zinc-blende BeS (space group F-43m) was studied in DFT (r2SCAN), where its powder d equals 2.26 pm/V, its largest d with pump and harmonic polarised alike equals 3.09 pm/V, its refractive index equals 2.222 and its Miller ratio equals 0.037 pm/V.
Pr<sub>4</sub>NS<sub>3</sub>Cl<sub>3</sub> (space group P6<sub>3</sub>mc) was studied in DFT (r2SCAN) (remark: without LO-TO splitting), where its top optical phonon equals 511 cm-1.
Within hybrid DFT (HSE06), GaYO<sub>3</sub> (space group R-3c) is found to have a calculated band gap of 5.93 eV.
Within TM, Cu<sub>2</sub>Ge (space group P-62m) (remark: doubtful: it includes the strain energy of another functional's geometry) is found to have an energy relative to the Fm-3m structure of -40.90 meV/atom.